Computed values

rVV10 predicts that Al2Se3 (P3m1) has a conventional cell volume (5 atoms) of 119.1 Å³. DFT (PBE) predicts that intermetallic Ti2MoCo (#10) has a volume of the conventional unit cell (Z = 1) of 58.10 Å³. DFT (PBEsol) gives K2Dy3O(BO3)3 (#8) a unit-cell volume of 466.2 Å³, a number of atoms in the cell of 36 and a volume per atom of 12.95 Å³. HSE06 hybrid DFT predicts that potassium metagallate (KGaO2) (#122) has a conventional cell volume (Z = 4) of 245.2 Å³. r2SCAN meta-GGA gives BaAg2GeSSe3 (#8) a unit cell volume of 417.4 Å³ and a number of formula units Z of 2. DFT-LDA predicts that FeGaF5 (iron gallium fluoride) (#12) has a volume of the conventional unit cell (14 atoms) of 170.2 Å³. r2SCAN+U gives Ca8PbZnFe6Si16O48 (C2) a cell volume (160 atoms) of 1848 Å³ and a volume per atom of 11.55 Å³. r2SCAN meta-GGA predicts that intermetallic Ag3Pb (#225) has a cell volume of 322.2 Å³ and a number of atoms in the cell of 16.